crystal; symmetry; case; method; remark; result; expt.
La-Au-Al compound LaAu₃Al₇; R3̄c, No. 167; -; r²SCAN; -; "ΔE_hull 31 meV atom⁻¹; cohesive energy (E_coh) 4.14 eV atom⁻¹; DOS at the Fermi level 0.19 per eV per atom; unrenormalised electronic heat capacity coefficient 4.8 mJ/(mol K²); mass density 7.49 g/cc; DFT+SOC formation energy -0.593 eV atom⁻¹"; -
Co-Ni-Cu compound Co₂NiCu; P2₁/m, No. 11; ε_[100] = -3%, uniaxial; PBEsol+DMFT; -; Sommerfeld coefficient 72.40 mJ/(mol K²); -
lanthanum rhodium silicide (LaRh₃Si₂); Imma, No. 74; -; ab initio molecular dynamics (r²SCAN, at a learned potential's melting point); -; "latent heat of fusion (AIMD) 215.4 kJ/mol; volume expansion on melting ΔV/V_s 8.8 %; volume per atom of the crystalline phase at the predicted melting temperature (DFT-MD) 17.60 Å³/atom; DFT-MD liquid density ρ_L at the computed T_m 7.28 g/cc; mean atomic D_liq at the calculated T_m (ab initio MD) 2.5 10⁻⁵ cm²/s; liquid-phase Fermi-level DOS from first-principles molecular dynamics at the computed melting point 0.56 per eV and atom"; -
SnMoS₂Se₂; Pm, No. 6; under an applied pressure of 4 GPa; PBEsol+DMFT; -; Sommerfeld coefficient 4.584 mJ/(mol K²); -
Ta-Nb-In compound Ta₂Nb₂In; C2/m, No. 12; -; r²SCAN; -; "ΔE_hull 48 meV atom⁻¹; cohesive energy (E_coh) 6.25 eV atom⁻¹; DOS at the Fermi level 0.89 per eV per atom; unrenormalised electronic heat capacity coefficient 10.45 mJ/(mol K²); mass density 11.73 g/cc; DFT+SOC formation energy -0.016 eV atom⁻¹"; -
titanium cobalt silicide (TiCo₆Si₅); Cmmm, No. 65; -; PBEsol+DMFT; -; Sommerfeld coefficient 32.04 mJ/(mol K²); -
PbTeF6; P21/c; -; r²SCAN; -; "vibrational entropy S_vib at T = 50 K 39.2 J/(mol K); vibrational entropy S_vib at T = 100 K 94.4 J/(mol K); vibrational entropy S_vib at T = 200 K 184.8 J/(mol K); vibrational entropy S_vib at T = 298 K 250.4 J/(mol K); vibrational entropy S_vib at T = 600 K 380.0 J/(mol K); vibrational entropy S_vib at T = 1000 K 480.0 J/(mol K)"; -
Nb-Mn-Ni-Ir compound NbMnNiIr; Pmmm, No. 47; -; r²SCAN; -; "ΔE_hull 75 meV atom⁻¹; cohesive energy (E_coh) 5.73 eV atom⁻¹; DOS at the Fermi level 0.60 per eV per atom; unrenormalised electronic heat capacity coefficient 5.60 mJ/(mol K²); mass density 11.98 g/cc; DFT+SOC formation energy -0.364 eV atom⁻¹"; -
La₂Ta₂O₇F₂; C2/m, No. 12; -; r²SCAN; -; "Cv (T = 50 K) 46 J/(mol K); Cv (T = 100 K) 124 J/(mol K); Cv (T = 200 K) 217 J/(mol K); Cv (T = 298 K) 260 J/(mol K); Cv (T = 600 K) 304 J/(mol K); Cv (T = 1000 K) 316 J/(mol K)"; -
lanthanum scandium nickel silicide (LaScNi₂Si₄); Amm2, No. 38; -; r²SCAN; -; "ΔE_hull 34 meV atom⁻¹; cohesive energy (E_coh) 5.26 eV atom⁻¹; DOS at the Fermi level 0.36 per eV per atom; unrenormalised electronic heat capacity coefficient 6.88 mJ/(mol K²); mass density 5.24 g/cc"; -
Ta3Mo; Immm; -; r²SCAN; -; "ΔE_hull 7 meV atom⁻¹; cohesive energy (E_coh) 7.49 eV atom⁻¹; DOS at the Fermi level 0.88 per eV per atom; unrenormalised electronic heat capacity coefficient 8.28 mJ/(mol K²); mass density 15.28 g/cc; DFT+SOC formation energy -0.123 eV atom⁻¹"; -
A15 Nb₃Rh; -; -; PBEsol+DMFT; -; Sommerfeld coefficient 9.048 mJ/(mol K²); -
titanium vanadium carbide (TiV₂C₂); Immm, No. 71; -; PBEsol+DMFT; -; Sommerfeld coefficient 5.005 mJ/(mol K²); -
Y-Ag-Al compound Y₂Ag₇Al₃; P2/m, No. 10; -; r²SCAN; -; "ΔE_hull 39 meV atom⁻¹; cohesive energy (E_coh) 3.53 eV atom⁻¹; DOS at the Fermi level 0.38 per eV per atom; unrenormalised electronic heat capacity coefficient 10.8 mJ/(mol K²); mass density 7.29 g/cc"; -
Sr-Zn compound SrZn₅; Pnma, No. 62; -; r²SCAN, harmonic; -; "upper-to-lower edge frequency ratio of the lowest phonon band gap (r2SCAN, 1 if no gap) 1; ZPVE (r²SCAN) 24.0 meV atom⁻¹; r2SCAN phonon entropy S_ph(298 K) 235.8 J/(mol K)"; -
potassium vanadium telluride (KV₅Te₈); C2/m, No. 12; -; r²SCAN+rVV10; -; "ΔE_hull 9 meV atom⁻¹; cohesive energy (E_coh) 3.90 eV atom⁻¹; DOS at the Fermi level 0.38 per eV per atom; unrenormalised electronic heat capacity coefficient 12.5 mJ/(mol K²); mass density 5.91 g/cc; DFT+SOC formation energy -0.637 eV atom⁻¹"; -
β-NaFeO2-type lithium indium sulfide (LiInS2); -; -; r²SCAN; -; "Cv (T = 50 K) 23.2 J/(mol K); Cv (T = 100 K) 47.2 J/(mol K); Cv (T = 200 K) 77.2 J/(mol K); Cv (T = 298 K) 88.4 J/(mol K); Cv (T = 600 K) 96.8 J/(mol K); Cv (T = 1000 K) 98.8 J/(mol K)"; heat capacity 92.8 J/(mol K) (300 K)
MgZn2-type KAu₂; -; -; r²SCAN, harmonic, at constant volume; -; harmonic heat capacity C_V at 298 K (r2SCAN) 73.2 J/(mol K); -
lead platinum telluride (PbPtTe); P2₁3, No. 198; element: Te; PBEsol, harmonic; -; "ratio of upper to lower edge frequency of the lowest phonon band gap (PBEsol, 1 if no gap) 1.13; zero-point vibrational energy calculated with PBEsol 20.3 meV atom⁻¹; PBEsol vibrational entropy S_vib at 298 K 130.2 J/(mol K); PBEsol tellurium phonon band center 130 cm^-1; PBEsol average force constant of tellurium 138 N/m; Te RMS thermal displacement per Cartesian direction at 0 K from PBEsol 0.0347 angstrom"; -
Sr3Mg2Au3Sn; Amm2; -; r²SCAN; -; "ΔE_hull 49 meV atom⁻¹; cohesive energy (E_coh) 3.16 eV atom⁻¹; DOS at the Fermi level 0.56 per eV per atom; unrenormalised electronic heat capacity coefficient 11.79 mJ/(mol K²); mass density 7.14 g/cc; DFT+SOC formation energy -0.685 eV atom⁻¹"; -
Nb2MoSi6; C222; -; GGA-PBEsol; -; "lowest optical phonon frequency at Γ (imaginary shown as negative) 155.8 cm^-1; average linear thermal expansion coefficient at 300 K 6.946 ppm/K; mode-averaged Grüneisen parameter at T = 300 K 1.596; C_p at 300 K 196.38 J/(mol K); third-law entropy at 298.15 K 188.46 J/(mol K)"; -
potassium rhenium fluoride (KReF₈); P4/nmm, No. 129; -; r²SCAN; -; "Cv (T = 50 K) 65 J/(mol K); Cv (T = 100 K) 99 J/(mol K); Cv (T = 200 K) 160 J/(mol K); Cv (T = 298 K) 196 J/(mol K); Cv (T = 600 K) 233 J/(mol K); Cv (T = 1000 K) 243 J/(mol K)"; -
vanadium pentafluoride (VF5); P2₁2₁2₁, No. 19; -; r²SCAN+rVV10; -; "Cv (T = 50 K) 27.0 J/(mol K); Cv (T = 100 K) 58.2 J/(mol K); Cv (T = 200 K) 96.0 J/(mol K); Cv (T = 298 K) 115.8 J/(mol K); Cv (T = 600 K) 138.6 J/(mol K); Cv (T = 1000 K) 145.2 J/(mol K)"; -
Co-Zn-Ga compound Co₄ZnGa₃; R3̄m, No. 166; -; PBEsol+DMFT; -; Sommerfeld coefficient 9.080 mJ/(mol K²); -
Sr3FeScO6; R-3c; -; r²SCAN+U; -; "vibrational entropy S_vib at T = 50 K 13 J/(mol K); vibrational entropy S_vib at T = 100 K 59 J/(mol K); vibrational entropy S_vib at T = 200 K 162 J/(mol K); vibrational entropy S_vib at T = 298 K 245 J/(mol K); vibrational entropy S_vib at T = 600 K 419 J/(mol K); vibrational entropy S_vib at T = 1000 K 554 J/(mol K)"; -
Co3Al2B2; Cmmm; (100) surface, 4.4 Å film; PBEsol+DMFT; -; Sommerfeld coefficient 39.298 mJ/(mol K²); -
Ru-Pt-Ag-Al compound RuPt₂AgAl₄; R3̄m, No. 166; -; PBEsol+DMFT; -; Sommerfeld coefficient 2.800 mJ/(mol K²); -
U-Np-Os compound U₃NpOs₂; Cm, No. 8; -; r²SCAN; -; "ΔE_hull 42 meV atom⁻¹; cohesive energy (E_coh) 6.32 eV atom⁻¹; DOS at the Fermi level 1.14 per eV per atom; unrenormalised electronic heat capacity coefficient 16.20 mJ/(mol K²); mass density 20.05 g/cc; DFT+SOC formation energy -0.167 eV atom⁻¹"; -
amorphous Si52Sr35Al13 oxide; -; -; r²SCAN+rVV10; a learned potential made the glass; "vibrational entropy at 300 K 2.19 k_B per atom; zero point energy E_ZP 86.7 meV atom⁻¹"; -
zirconium vanadium nitride (ZrVN); P3m1, No. 156; -; PBEsol+DMFT; -; Sommerfeld coefficient 4.182 mJ/(mol K²); -
Mg11Rh2; I-43m; -; r²SCAN; -; "ΔE_hull 6 meV atom⁻¹; cohesive energy (E_coh) 2.52 eV atom⁻¹; DOS at the Fermi level 0.45 per eV per atom; unrenormalised electronic heat capacity coefficient 13.7 mJ/(mol K²); mass density 3.13 g/cc"; -
zincospiroffite (Zn₂Te₃O₈); -; -; r²SCAN+rVV10, harmonic, at constant volume; -; harmonic heat capacity C_V at 298 K (r2SCAN) 254 J/(mol K); -